DFT results

When Ca4Ag3Si in R-3m is calculated with DFT-r2SCAN, the dip position in the reflection spectrum is 480 nm and the reflectivity at the dip wavelength is 38 %.